DFT results

1. cubic Yb$_{4}$As$_{3}$ in I$\bar{4}$3d, (110) surface, terminated by a half layer of As, with YbAs beneath: r2SCAN+rVV10 E$_{vac}$ − E$_{F}$ 3.9 eV
2. rhombohedral La$_{3}$Ag in R$\bar{3}$c, (11$\bar{2}$3) surface: r2SCAN+rVV10 E$_{vac}$ − E$_{F}$ 3.0 eV
3. Sn4SbTe2 in R-3m, (0001) surface: r²SCAN E$_{vac}$ − E$_{F}$ 5.2 eV
4. tetragonal ZrCr$_{2}$ in I4$_{1}$/amd, (001) surface, terminated by a half layer of Cr, with Zr beneath: r²SCAN E$_{vac}$ − E$_{F}$ 3.6 eV